compound & symmetry & functional & volume of the structure optimised with an ML potential alone [A^3/atom] & MLFF formation energy at the MLFF-optimized geometry [eV per atom] & energy above the convex hull after relaxation with a machine-learned potential alone [meV/atom] \\
\hline
Na2AuPS4 & C2 & a learned potential, which relaxed it where DFT didn't & 22.24 & -0.702 & 58 \\
tantalum tungsten mercury telluride Ta3W5HgTe & No. 129 & the learned potential PET-MAD, at its own relaxed structure and not DFT's & 19.01 & -0.060 & 70 \\
hafnium niobium sulfide HfNbS & No. 129 & a learned potential, which relaxed it where DFT didn't & 17.68 & -1.098 & 73 \\
bismuth titanium fluoride BiTiF6 & No. 12 & the learned potential PET-MAD, at its own relaxed structure and not DFT's & 15.02 & -3.066 & 79 \\
silver lead oxide AgPbO3 & No. 161 & a learned potential, which relaxed it where DFT didn't & 13.30 & -0.439 & 167 \\
hafnium titanium antimonide HfTi2Sb & No. 63 & the learned potential PET-MAD, at its own relaxed structure and not DFT's & 18.88 & -0.392 & 57 \\
NaHP2O6 & No. 15 & the learned potential PET-MAD, at its own relaxed structure and not DFT's & 13.09 & -2.115 & 30 \\
barium iron silicide BaFeSi & No. 129 & a learned potential, which relaxed it where DFT didn't & 26.60 & -0.251 & 101 \\
nickel tin phosphide Ni3SnP6 & No. 15 & a learned potential, which relaxed it where DFT didn't & 16.57 & -0.312 & 77 \\
lutetium iridium nitride Lu4IrN2 & No. 139 & a learned potential, which relaxed it where DFT didn't & 16.80 & -1.415 & 91 \\
calcium lanthanum vanadium nitride Ca3La4V2N8 & No. 139 & the learned potential PET-OMATPES, at its own relaxed structure and not DFT's & 17.59 & -1.228 & 170 \\
Cs-Au-Sn compound Cs5AuSn4 & No. 82 & a learned potential, which relaxed it where DFT didn't & 46.41 & -0.301 & 47 \\